Simulation summary

glassy Al50N50 by r²SCAN+rVV10 (remark: a learned potential made the glass) → S_vib at T = 300 K 1.37 k_B per atom, vibrational zero-point energy 94.9 meV atom⁻¹
glassy 34.2In2O3–38.9GeO2–26.8WO3 (mol%) by r²SCAN+rVV10 (remark: a learned potential made the glass) → S_vib at T = 300 K 2.51 k_B per atom, vibrational zero-point energy 70.2 meV atom⁻¹
amorphous Co74Ge13Sc13 by r2SCAN (remark: a learned potential made the glass) → S_vib at T = 300 K 3.76 k_B per atom, vibrational zero-point energy 34.3 meV atom⁻¹
melt-quenched amorphous Co66B23P11 by r2SCAN (remark: a learned potential made the glass) → S_vib at T = 300 K 2.78 k_B per atom, vibrational zero-point energy 53.9 meV atom⁻¹
amorphous Si0.66Ca0.34OxNy (N/(N+O) = 0.52) by r²SCAN+rVV10 (remark: a learned potential made the glass) → S_vib at T = 300 K 1.74 k_B per atom, vibrational zero-point energy 94.4 meV atom⁻¹
glassy As50Ge20Te30 by r²SCAN+rVV10 (remark: a learned potential made the glass) → S_vib at T = 300 K 4.97 k_B per atom, vibrational zero-point energy 25.3 meV atom⁻¹
amorphous Si0.61Al0.15Mg0.13B0.11OxNy (N/(N+O) = 0.61) by r²SCAN+rVV10 (remark: a learned potential made the glass) → S_vib at T = 300 K 1.42 k_B per atom, vibrational zero-point energy 106 meV atom⁻¹
amorphous Ti74Nb20Ta6 oxide by r²SCAN+rVV10 (remark: a learned potential made the glass) → S_vib at T = 300 K 2.13 k_B per atom, vibrational zero-point energy 73.7 meV atom⁻¹
amorphous Ge18S58Se24 by r²SCAN+rVV10 (remark: a learned potential made the glass) → S_vib at T = 300 K 4.14 k_B per atom, vibrational zero-point energy 38.5 meV atom⁻¹
glassy Si0.8B0.2O0.706N0.796 by r²SCAN+rVV10 (remark: a learned potential made the glass; the cells have voids) → S_vib at T = 300 K 1.34 k_B per atom, vibrational zero-point energy 114 meV atom⁻¹
glassy Ge50Sb20S30 by r²SCAN+rVV10 (remark: a learned potential made the glass) → S_vib at T = 300 K 4.33 k_B per atom, vibrational zero-point energy 31.7 meV atom⁻¹
amorphous Ge49Te32Se19 by r²SCAN+rVV10 (remark: a learned potential made the glass) → S_vib at T = 300 K 5.22 k_B per atom, vibrational zero-point energy 23.0 meV atom⁻¹